When KB5O7(OH)2·H2O [P2_1/c, monoclinic] is calculated with r²SCAN+rVV10, the principal component of the electric field gradient at the potassium site is 1.03 ×10²¹ V/m², the quadrupole asymmetry parameter for potassium is 0.27, the K NQCC (absolute value) is 1.50 MHz and the highest K NQR frequency is 0.761 MHz.

We ran r²SCAN+U on rhombohedral FeF3(10-14) surface and found that its γ_surf is 0.82 J/m^2.

We ran optB86b-vdW on Heusler Rh2MnGe [Fm-3m, cubic] (remark: in its own antiferromagnetic order) and found that its net magnetization is 0.00 Bohr magnetons per atom. Measurements on it find a saturation moment per atom of 1.07 μB (L21, spontaneous magnetisation at 4.2 or 5 K).

We ran r²SCAN on Ba2PdZnAl6 [R-3m, rhombohedral] and found that its interband ε2 at 3 eV is 17 and its interband ε2 at 5 eV is 3.8.

We ran r²SCAN with the coupling to phonons on Y6Ag2In [Immm, orthorhombic] and found that its electronic heat capacity coefficient γel (r2SCAN functional) is 28.15 mJ/(mol K²).

We ran r²SCAN+SOC on electrons in Ba4ZrTi3O12 [I4mm] and found that its thermoelectric power at 600 K and a carrier density of 1e+18 cm⁻³ is -625 μV/K, its thermoelectric power at 600 K and a carrier density of 1e+19 cm⁻³ is -428 μV/K, its thermoelectric power at 600 K and a carrier density of 1e+20 cm⁻³ is -239 μV/K and its thermoelectric power at 600 K and a carrier density of 1e+21 cm⁻³ is -104 μV/K.

When RbLiSbCl6 [P312] is calculated with r²SCAN+rVV10, the hole eff. mass (ab plane) is 21 m_e.

We ran r²SCAN with HSE06 band edges on a B substitutional on N (B_{N}) in sinoite (Si2ON2) (in the growth regime where the defect forms most readily) (remark: further charges may be stable) and found that its defect formation energy at the valence band maximum (q = +2) is 2.41 eV, its defect formation energy at the valence band maximum (q = +1) is 3.00 eV, its defect formation energy at the valence band maximum (q = 0) is 3.65 eV, its defect formation energy at the valence band maximum (q = -1) is 6.80 eV and its defect formation energy at the valence band maximum (q = -2) is 11.99 eV.

We ran r²SCAN on Pt2Cu3Zn6 [P1, triclinic] and found that its unscreened free-electron (Drude) plasma energy is 6.53 eV, its minimum unscreened ħω_p over polarizations is 5.99 eV, its ħω of the lowest plasmon is 12.57 eV, its plasmonic quality factor −ε1/ε2 at 633 nm is 1.2, its opaque-surface solar absorptance α_sol is 27 % and its visible light transmittance of a 10 nm film is 33 %.

When SrPdCu2 [Pmmn, orthorhombic] is calculated with r²SCAN, the worst-axis resistivity scaling figure of merit ρ0 × λ is 33.9 ×10⁻¹⁶ Ω m².

When monoclinic Li2Co(SO4)2 is calculated with r²SCAN+U, the theoretical smallest direct gap is 3.80 eV.

We ran HSE on TiC2N6H12F6 [C2/m, monoclinic] and found that its theoretical smallest direct gap is 4.39 eV and its theoretical electronic band gap Eg with SOC included is 4.39 eV.

We ran r²SCAN on trigonal Na4UO2(CO3)3 and found that its average Bader charge of Na is 0.91 e, its average Bader charge of U is 3.03 e, its average Bader charge of C is 2.36 e and its average Bader charge of O is -1.25 e.

We ran r²SCAN+rVV10 on BaAg2InSe4 [I-42m, tetragonal] and found that its cell volume per atom is 26.8 Å^3/atom.

We ran r²SCAN on Mg2Pd9Sb [P4/mmm, tetragonal] and found that its worst-axis resistivity scaling figure of merit ρ0 × λ is 13.8 ×10⁻¹⁶ Ω m².

We ran HSE on RbAgZrSeS2 [P2_1/m, monoclinic] and found that its theoretical smallest direct gap is 1.18 eV and its theoretical electronic band gap Eg with SOC included is 1.08 eV.

We ran r²SCAN on TiPd5In4 [P4/mmm] and found that its rigidity modulus is 40.5 GPa, its Young's modulus (Y) is 111 GPa, its lateral contraction ratio ν is 0.37, its volumetric mass density is 10.1 g/cm^3, its modulus of hydrostatic compression is 138 GPa and its universal anisotropy index A^U is 1.2.

When PtAg3 [Pm-3m, cubic] (+2% (111) biaxial strain) is calculated with HSE12s, the cell volume per atom is 17.3 Å^3/atom.

When MgLuNO [Pmc2_1, orthorhombic] (fixed MgLaNO cell) is calculated with MACE-MPA-0 (machine-learned potential), the lowest optical phonon frequency at Γ (imaginary shown as negative) is 71.78 cm-1.

We ran r²SCAN+rVV10 on V2MoO8 (010) [Cmm2] on top of MoS2 (0001) [P6_3/mmc] and found that its ideal work of separation (W_sep) is 0.273 J/m^2, its shortest interatomic distance across the interface is 2.94 angstrom and its interface dipole Δ is 1.15 eV.

When orthorhombic Ca2Sn is calculated with GW (G0W0 from r²SCAN), the theoretical smallest direct gap is 0.59 eV, the VBM quasiparticle weight Z is 0.73, the quasi-particle pole strength at the conduction band bottom is 0.74, the theoretical electronic band gap Eg with SOC included is 0.57 eV and the theoretical smallest direct gap including spin–orbit coupling (SOC) is 0.57 eV. When it is measured, the band gap is 0.9 eV (298 K, from conductivity slope or optical absorption edge, not stated which).

When TiMoRu [P4/nmm] is calculated with HSE, the lowest optical phonon frequency at Γ (imaginary shown as negative) is 105.8 cm-1.

When holes in MgCd4S5 [I-4] is calculated with r²SCAN+SOC, the thermoelectric power at 900 K and a carrier density of 1e+18 cm⁻³ is 763 μV/K, the thermoelectric power at 900 K and a carrier density of 1e+19 cm⁻³ is 565 μV/K, the thermoelectric power at 900 K and a carrier density of 1e+20 cm⁻³ is 367 μV/K and the thermoelectric power at 900 K and a carrier density of 1e+21 cm⁻³ is 176 μV/K.

We ran rMS-RPBEl on Pd3PtSn4 [Pm] and found that its DOS within ~0.4 eV of EF is 0.262 states/eV per atom and its mixing energy relative to PdSn and PtSn in the Pnma structure is -8.182 meV/atom.